Simulation summary

| Crystal | Symmetry | System | Theory | Remark | Result |
|---|---|---|---|---|---|
| P42/mnm MgF2(110) on P-4m2 CdZnTe2(100) [zincblende (110)] | - | - | r²SCAN+rVV10 | - | work per unit area to separate the interface into two free surfaces 0.60 J m-2; d_min (film–substrate) 2.38 Å; interface dipole 0.37 eV |
| MgMnCo2 | R-3m | on the lattice of MgMnRh2 | DFT-PBEsol | doubtful | DOS near EF (about ±0.4 eV) 1.276 states/eV per atom; Voigt–Reuss–Hill shear modulus 43.63 GPa; Hill-averaged Young's modulus 106.1 GPa; elastic stiffness constant C11 129.7 GPa; elastic stiffness constant C12 39.71 GPa; elastic stiffness constant C13 17.99 GPa |
| SiBON glass (34.7 at.% Si, 5.2 at.% B, 25.8 at.% O and 34.3 at.% N) | - | - | r²SCAN+rVV10 | a learned potential made the glass | longitudinal sound speed cL 8.41 km/s; transverse acoustic velocity 4.91 km/s |
| tetragonal SnPtSrSiGe | P4mm | 1/1 SL | DFT-HSE06 | - | calculated band-gap energy 0.00 eV |
| K3NaTl4Br8 | R-3m | - | r²SCAN + SOC | - | spin splitting ΔEVB 0.00 meV; k-linear spin-splitting coefficient of the valence band 0.00 eV Å; conduction-band spin splitting Δc 0.00 meV; linear spin-splitting coefficient of the conduction band 0.00 eV Å |
| cubic InPt4Ce | F-43m | (001) in-plane biaxial strain of +2%, no out-of-plane cell relaxation | DFT-r2SCAN | doubtful: the average over energy may be far from the value at the Fermi level itself, and can even change the other way | DOS near EF (about ±0.2 eV) 0.866 states/eV per atom |
| rhombohedral Al8ZnNi6 | R-3 | - | DFT-r2SCAN | - | spectral position of the reflectivity minimum 430 nm; reflectivity at the dip wavelength 36 % |
| SrRhSn | P4/nmm | - | DFT-HSE06 | - | DOS near EF (about ±0.4 eV) 0.526 states/eV per atom |
| C28H34CdN6O10 | P-1 | - | r²SCAN+rVV10 | - | C45 -2.4 GPa; C46 2.0 GPa; C56 -3.6 GPa |
| Na3Ce2PaS6 | C2/m | - | DFT-r2SCAN | - | calculated Eg^SOC 0.00 eV |
| Hf3NbCN3 | Pm-3m | - | OFR2 | - | volume 11.4 Å^3/atom |
| tetragonal RhAgCaF6 | P42nm | - | DFT-r2SCAN | - | r2SCAN band gap before spin-orbit correction 2.16 eV |